Computed values

| formula | space group | functional | result |
|---|---|---|---|
| Sr$_2$MgCu$_3$As$_4$ | P$\bar{4}$m2 | r²SCAN | partial DOS of Sr 4d states at E$_F$ per eV and Sr atom 0.081; partial DOS of Cu 3d states at E$_F$ per eV and Cu atom 0.093; partial DOS of As 4s states at E$_F$ per eV and As atom 0.020; partial DOS of As 4p states at E$_F$ per eV and As atom 0.20 |
| YPd$_4$Au$_3$ | Pmma | r²SCAN | partial DOS of Y 4d states at E$_F$ per eV and Y atom 0.32; partial DOS of Pd 4d states at E$_F$ per eV and Pd atom 0.19; partial DOS of Au 5d states at E$_F$ per eV and Au atom 0.089 |